First-principles data

Task: estimate the r2SCAN+rVV10 result for Mg₂STe (space group Pna2₁, No. 33).
Answer: lowest optical phonon frequency at Γ 50 cm-1, highest zone-centre vibrational frequency including the LO shift 389 cm-1 and mean polar phonon frequency 266 cm-1

Task: estimate the DFT-r2SCAN result for NiPdF4 (space group P21/c).
Answer: theoretical smallest direct band-gap energy Eg,dir 1.79 eV

Task: estimate the DFT-r2SCAN result for MnNiRhSn (space group F-43m).
Answer: mean Bader basin volume V_Bader of Mn 11.1 Å^3, mean Bader basin volume V_Bader of Ni 13.2 Å^3, mean Bader basin volume V_Bader of Rh 18.0 Å^3 and mean Bader basin volume V_Bader of Sn 16.3 Å^3

Q: What does DFT-r2SCAN give for PdPt₂V (space group I4/mmm, No. 139)?
A: The ε′(633 nm) is -1.4 and the imaginary permittivity ε″ at 633 nm is 33.

Task: estimate the DFT-r2SCAN result for AgGaSnY (space group Pmmm, No. 47).
Answer: theoretical density 7.444 g/cm3, average nearest-neighbor distance 3.092 Å, unit-cell edge length a 4.324 Å, b lattice parameter 4.421 Å, unit-cell parameter c 4.495 Å and average distance from the Ag site to its 12 nearest neighbors 3.121 Å

Task: estimate the PBE0 result for Cs₃As (cesium arsenide) (space group P6₃cm, No. 185) (at the r2SCAN+rVV10 geometry).
Answer: theoretical smallest direct band-gap energy Eg,dir 1.32 eV

Q: What does DFT-r2SCAN give for B1 scandium nitride (+1.5% isotropic strain within the (110) plane)?
A: The strain energy per atom is 7.767 meV atom⁻¹ and the ⟨σ∥⟩ (tension positive) is 7.120 GPa.

Task: estimate the DFT-HSE06 result for electrons in HoAgTe2 (space group P-421m).
Answer: Seebeck coefficient α for a doping density of 1e+18/cm³ at 600 K -600 μV K⁻¹, Seebeck coefficient α for a doping density of 1e+19/cm³ at 600 K -403 μV K⁻¹, Seebeck coefficient α for a doping density of 1e+20/cm³ at 600 K -218 μV K⁻¹ and Seebeck coefficient α for a doping density of 1e+21/cm³ at 600 K -90 μV K⁻¹